{"formula": "Fd-3m cobalt chromite (100)/I4/mmm barium peroxide (001) heterostructure", "xc": "r²SCAN+rVV10 with HSE06 band edges", "VBO (film − the substrate) [eV]": -0.0774, "CBO (film − the substrate) [eV]": -0.0811}
{"formula": "Imma magnesium heptaboride (010)/Pnma barium hydride (100) heterostructure", "xc": "r²SCAN+rVV10 with HSE06 band edges", "VBO (film − the substrate) [eV]": 1.52}
{"formula": "F-43m SiGe(110)/Fm-3m sodium selenide (110) heterostructure", "xc": "r²SCAN+rVV10 with HSE06 band edges", "VBO (film − the substrate) [eV]": 2.24, "CBO (film − the substrate) [eV]": 0.30}
{"formula": "I-4 ZnAl2Te4(100) on P4/nmm CaHBr(001)", "xc": "r²SCAN+rVV10 with HSE06 band edges", "VBO (film − the substrate) [eV]": 1.27, "CBO (film − the substrate) [eV]": -1.68}
{"formula": "Ia-3 lutetium oxide (110)/P4₂/nmc zirconia(100) heterostructure", "xc": "r²SCAN+rVV10 with HSE06 band edges", "VBO (film − the substrate) [eV]": 0.11, "CBO (film − the substrate) [eV]": 0.14}
{"formula": "Fm-3m NaCl(100) on Fm-3m Rb2Se(110)", "xc": "r²SCAN+rVV10 with HSE06 band edges", "VBO (film − the substrate) [eV]": -3.03, "CBO (film − the substrate) [eV]": 1.02}
{"formula": "P4₂/mnm manganese(II) fluoride (100)/I4/mmm Ba₂ZrS₄(001) heterostructure", "xc": "r²SCAN+rVV10 with HSE06 band edges", "VBO (film − the substrate) [eV]": -0.89, "CBO (film − the substrate) [eV]": 2.57}
{"formula": "I-42d zinc silicon arsenide (101)/I-42d silver aluminum sulfide (101) heterostructure", "xc": "r²SCAN+rVV10", "remark": "this method missed its lab check", "VBO (film − the substrate) [eV]": 0.69, "CBO (film − the substrate) [eV]": -0.50}
{"formula": "F-43m boron arsenide (111)B/P-3m1 lanthanum oxide (0001) heterostructure", "xc": "r²SCAN+rVV10 with HSE06 band edges", "VBO (film − the substrate) [eV]": 2.98, "CBO (film − the substrate) [eV]": -0.54}
{"formula": "R-3m Ba3Nb2O8(01-15) on R-3m CuRhO2(10-11)", "xc": "r²SCAN+rVV10 with HSE06 band edges", "VBO (film − the substrate) [eV]": -1.60, "CBO (film − the substrate) [eV]": 2.30}
{"formula": "P-3m1 lanthanum oxyselenide (0001)/R-3m bismuth selenide (0001) heterostructure", "xc": "r²SCAN+rVV10 with HSE06 band edges", "VBO (film − the substrate) [eV]": 0.89}
{"formula": "I-42d AgAlSe2(101) on F-43m InP(110)", "xc": "r²SCAN+rVV10 with HSE06 band edges", "VBO (film − the substrate) [eV]": -0.658, "CBO (film − the substrate) [eV]": 0.273}
{"formula": "F-43m cadmium sulfide (100)/Cmcm tin selenide (010) heterostructure", "xc": "r²SCAN+rVV10 with HSE06 band edges", "VBO (film − the substrate) [eV]": -1.34, "CBO (film − the substrate) [eV]": 0.28}
{"formula": "C2/m zinc pyrovanadate (110)/Fm-3m sodium selenide (111) heterostructure", "xc": "r²SCAN+rVV10 with HSE06 band edges", "VBO (film − the substrate) [eV]": -2.60, "CBO (film − the substrate) [eV]": -2.09}
{"formula": "P3121 GeO2(10-10) on P3121 AlPO4(10-10)", "xc": "r²SCAN+rVV10 with HSE06 band edges", "VBO (film − the substrate) [eV]": -0.337, "CBO (film − the substrate) [eV]": -2.75}
{"formula": "I4₁/amd titanium dioxide (112)/I4/mmm Ba₄Sb₂O(001) heterostructure", "xc": "r²SCAN+rVV10 with HSE06 band edges", "VBO (film − the substrate) [eV]": -3.78, "CBO (film − the substrate) [eV]": -1.15}
{"formula": "P4₂/nmc zirconia(001)/Pnna GeAsSe(001) heterostructure", "xc": "r²SCAN+rVV10 with HSE06 band edges", "VBO (film − the substrate) [eV]": -2.02, "CBO (film − the substrate) [eV]": 1.40}
{"formula": "I-42d ZnSnAs2(110) on F-43m InP(110)", "xc": "r²SCAN+rVV10 with dielectric-dependent hybrid r²SCAN band edges", "remark": "not checked against measurements", "VBO (film − the substrate) [eV]": 0.55, "CBO (film − the substrate) [eV]": -0.36}
{"formula": "P2₁/c strontium metaniobate (101)/Pmc2₁ InGaN₂(110) [wurtzite (10-10)] heterostructure", "xc": "r²SCAN+rVV10 with HSE06 band edges", "VBO (film − the substrate) [eV]": -2.45, "CBO (film − the substrate) [eV]": 0.46}
{"formula": "Fm-3m hafnium oxide (111)/P6₃/m Ca₅P₃O₁₂F(0001) heterostructure", "xc": "r²SCAN+rVV10 with HSE06 band edges", "VBO (film − the substrate) [eV]": 0.76, "CBO (film − the substrate) [eV]": -1.35}
{"formula": "Pbca zinc monoantimonide (001)/Cmc2₁ potassium trisulfide (110) heterostructure", "xc": "r²SCAN+rVV10 with HSE06 band edges", "VBO (film − the substrate) [eV]": 1.41}
{"formula": "C2/m arsenic telluride (100)/Pnma LaAsTe(100) heterostructure", "xc": "r²SCAN+rVV10 with HSE06 band edges", "VBO (film − the substrate) [eV]": -0.22, "CBO (film − the substrate) [eV]": -0.01}
{"formula": "P6₃/mmc molybdenum diselenide (0001)/P-3m1 BaMg₂Sb₂(0001) heterostructure", "xc": "r²SCAN+rVV10 with HSE06 band edges", "VBO (film − the substrate) [eV]": -0.945, "CBO (film − the substrate) [eV]": -0.710}
{"formula": "Fm-3m SrF2(111) on P63/mmc MoTe2(0001)", "xc": "r²SCAN+rVV10 with HSE06 band edges", "VBO (film − the substrate) [eV]": -4.47, "CBO (film − the substrate) [eV]": 3.39}
{"formula": "Pca2₁ zirconia(100)/R-3m bismuth selenide (0001) heterostructure", "xc": "r²SCAN+rVV10 with HSE06 band edges", "VBO (film − the substrate) [eV]": -1.99, "CBO (film − the substrate) [eV]": 3.29}
{"formula": "P6₃/m Ba₄Ta₂O₉(0001)/Pmn2₁ copper selenophosphate (110) heterostructure", "xc": "r²SCAN+rVV10 with HSE06 band edges", "VBO (film − the substrate) [eV]": -1.83, "CBO (film − the substrate) [eV]": 2.70}
{"formula": "P-62m SrAs(10-10)/Fm-3m calcium selenide (100) heterostructure", "xc": "r²SCAN+rVV10 with HSE06 band edges", "VBO (film − the substrate) [eV]": 1.34, "CBO (film − the substrate) [eV]": -0.93}
{"formula": "F-43m AlSb(110) on F-43m CuI(110)", "xc": "r²SCAN+rVV10 with dielectric-dependent hybrid r²SCAN band edges", "remark": "not checked against measurements", "VBO (film − the substrate) [eV]": 0.86, "CBO (film − the substrate) [eV]": -0.40}
{"formula": "Cmcm strontium pyrotantalate (010)/P6₃/mmc thallium indium disulfide (10-12) heterostructure", "xc": "r²SCAN+rVV10 with HSE06 band edges", "VBO (film − the substrate) [eV]": -1.68, "CBO (film − the substrate) [eV]": 1.89}
{"formula": "F-43m gallium arsenide (100)/I-42d zinc silicon arsenide (100) heterostructure, lattice match 3", "xc": "r²SCAN+rVV10", "remark": "not checked against measurements", "VBO (film − the substrate) [eV]": 0.06, "CBO (film − the substrate) [eV]": -0.35}
{"formula": "Fddd SrN₆(001)/P2₁2₁2₁ barium germanate (001) heterostructure", "xc": "r²SCAN+rVV10 with HSE06 band edges", "VBO (film − the substrate) [eV]": 1.07, "CBO (film − the substrate) [eV]": 0.48}
{"formula": "Fm-3m nickel oxide (100)/I-42d magnesium silicon arsenide (001) heterostructure", "xc": "r²SCAN+rVV10 with HSE06 band edges", "VBO (film − the substrate) [eV]": -1.33, "CBO (film − the substrate) [eV]": 1.54}